DFT results

Task: estimate the r²SCAN+rVV10 result for TlPdTe (C2/m).
Answer: colour parameter L* 77, CIELAB red-green coordinate a* -2, CIE b* 0.00 and C* (CIELAB color) 2

Task: estimate the DFT (r2SCAN) result for tetragonal SrPd$_2$SnAs (P4/nmm, tetragonal).
Answer: colour parameter L* 79, CIELAB red-green coordinate a* 1, CIE b* 18 and C* (CIELAB color) 18

Task: estimate the DFT (r2SCAN) result for cubic CoPtZn$_2$ (Fm-3m, cubic).
Answer: colour parameter L* 84, CIELAB red-green coordinate a* 3, CIE b* 4 and C* (CIELAB color) 5

Task: estimate the DFT (r2SCAN) result for Ta4Mo (I4/mmm).
Answer: colour parameter L* 75, CIELAB red-green coordinate a* 0.00, CIE b* 0.00 and C* (CIELAB color) 0.00

Q: What does DFT (r2SCAN) give for orthorhombic AgAlSbS$_4$ (Imma, orthorhombic)?
A: The colour parameter L* is 57, the CIELAB red-green coordinate a* is 0.00, the CIE b* is -6 and the C* (CIELAB color) is 6.

Q: What does DFT (r2SCAN) give for orthorhombic YScGa$_3$ (Cmcm, orthorhombic)?
A: The colour parameter L* is 74, the CIELAB red-green coordinate a* is 3, the CIE b* is 8 and the C* (CIELAB color) is 8.

Q: What does DFT (r2SCAN) give for V5Cr4Rh (P4/mmm)?
A: The colour parameter L* is 80, the CIELAB red-green coordinate a* is -1, the CIE b* is -2 and the C* (CIELAB color) is 2.

Q: What does DFT (r2SCAN) give for monoclinic Y$_2$AuAl$_2$ (C2/m, monoclinic)?
A: The colour parameter L* is 75, the CIELAB red-green coordinate a* is 1, the CIE b* is 6 and the C* (CIELAB color) is 6.

Q: What does DFT (r2SCAN) give for Mg2NbRh5B2 (P4/mbm)?
A: The colour parameter L* is 75, the CIELAB red-green coordinate a* is 0.00, the CIE b* is -3 and the C* (CIELAB color) is 4.

Task: estimate the DFT (r2SCAN) result for CaRhAs (I41md).
Answer: colour parameter L* 77, CIELAB red-green coordinate a* 0.00, CIE b* 3 and C* (CIELAB color) 3

Task: estimate the DFT (r2SCAN) result for rhombohedral Mg$_4$RhPt$_2$ (R-3m, rhombohedral).
Answer: colour parameter L* 84, CIELAB red-green coordinate a* -2, CIE b* 7 and C* (CIELAB color) 8

Task: estimate the DFT (r2SCAN) result for MgCuAl (Cmcm).
Answer: colour parameter L* 86, CIELAB red-green coordinate a* 1, CIE b* -3 and C* (CIELAB color) 3

Task: estimate the DFT (r2SCAN) result for orthorhombic SrRh$_3$Si$_2$ (Imma, orthorhombic).
Answer: colour parameter L* 76, CIELAB red-green coordinate a* -3, CIE b* 5 and C* (CIELAB color) 6

Q: What does DFT (r2SCAN) give for orthorhombic La$_5$Ru$_2$Pt$_2$ (Cmce, orthorhombic)?
A: The colour parameter L* is 82, the CIELAB red-green coordinate a* is -1, the CIE b* is 6 and the C* (CIELAB color) is 6.

Q: What does DFT (r2SCAN) give for LaY2Cu4Ga2 (C2/m)?
A: The colour parameter L* is 82, the CIELAB red-green coordinate a* is 0.00, the CIE b* is 15 and the C* (CIELAB color) is 15.

Q: What does DFT (r2SCAN) give for monoclinic Au$_5$AlSn$_2$ (C2/m, monoclinic)?
A: The colour parameter L* is 90, the CIELAB red-green coordinate a* is 0.00, the CIE b* is 4 and the C* (CIELAB color) is 4.

Q: What does DFT (r2SCAN) give for trigonal PdAu$_3$In$_3$Sn$_3$ (P3m1, trigonal)?
A: The colour parameter L* is 89, the CIELAB red-green coordinate a* is 0.00, the CIE b* is 0.00 and the C* (CIELAB color) is 0.00.

Task: estimate the DFT (r2SCAN) result for tetragonal Y$_2$Sc$_2$Sn$_2$N (I4/mmm, tetragonal).
Answer: colour parameter L* 74, CIELAB red-green coordinate a* -5, CIE b* 13 and C* (CIELAB color) 14

Q: What does DFT (r2SCAN) give for LaSc2Zn (P4/mmm)?
A: The colour parameter L* is 82, the CIELAB red-green coordinate a* is -4, the CIE b* is -1 and the C* (CIELAB color) is 5.

Task: estimate the DFT (r2SCAN) result for tetragonal Sc$_4$Ir$_5$Al (P4/mmm, tetragonal).
Answer: colour parameter L* 78, CIELAB red-green coordinate a* -1, CIE b* 17 and C* (CIELAB color) 17

Q: What does DFT (r2SCAN) give for Zr2Ir2Zn (Immm)?
A: The colour parameter L* is 72, the CIELAB red-green coordinate a* is 6, the CIE b* is -3 and the C* (CIELAB color) is 7.

Q: What does r²SCAN+rVV10 give for LaPtSb (P63/mmc)?
A: The colour parameter L* is 71, the CIELAB red-green coordinate a* is 6, the CIE b* is 3 and the C* (CIELAB color) is 7.

Task: estimate the r²SCAN+rVV10 result for monoclinic Nb$_2$MoSe$_6$ (C2/m, monoclinic).
Answer: colour parameter L* 69, CIELAB red-green coordinate a* -2, CIE b* 6 and C* (CIELAB color) 6

Task: estimate the DFT (r2SCAN) result for tetragonal WNi$_9$In$_2$ (P4/mmm, tetragonal).
Answer: colour parameter L* 82, CIELAB red-green coordinate a* 1, CIE b* -1 and C* (CIELAB color) 2

Task: estimate the DFT (r2SCAN) result for hexagonal Sc$_2$Fe$_3$Ir (P6$_3$/mmc, hexagonal).
Answer: colour parameter L* 77, CIELAB red-green coordinate a* 5, CIE b* 4 and C* (CIELAB color) 6

Q: What does DFT (r2SCAN) give for tetragonal Y$_2$Pt$_3$InGa$_4$ (P-4m2, tetragonal)?
A: The colour parameter L* is 76, the CIELAB red-green coordinate a* is 2, the CIE b* is 6 and the C* (CIELAB color) is 7.

Task: estimate the DFT (r2SCAN) result for Mg2In2Sn (C2/c).
Answer: colour parameter L* 90, CIELAB red-green coordinate a* 2, CIE b* 4 and C* (CIELAB color) 4

Task: estimate the r²SCAN+rVV10 result for rock-salt GdBi.
Answer: colour parameter L* 70, CIELAB red-green coordinate a* 2, CIE b* 0.00 and C* (CIELAB color) 3

Task: estimate the DFT (r2SCAN) result for trigonal Ca$_3$Au$_8$Bi (P3m1, trigonal).
Answer: colour parameter L* 81, CIELAB red-green coordinate a* 1, CIE b* 4 and C* (CIELAB color) 5

Task: estimate the DFT (r2SCAN) result for SrZn2AlSn (I4mm).
Answer: colour parameter L* 79, CIELAB red-green coordinate a* -2, CIE b* 1 and C* (CIELAB color) 2

Q: What does DFT (r2SCAN) give for hexagonal MnN (P6$_3$/mmc, hexagonal)?
A: The colour parameter L* is 72, the CIELAB red-green coordinate a* is 0.00, the CIE b* is 3 and the C* (CIELAB color) is 3.

Task: estimate the DFT (r2SCAN) result for Sr2Zn3Ga2 (C2/m).
Answer: colour parameter L* 77, CIELAB red-green coordinate a* 6, CIE b* 4 and C* (CIELAB color) 7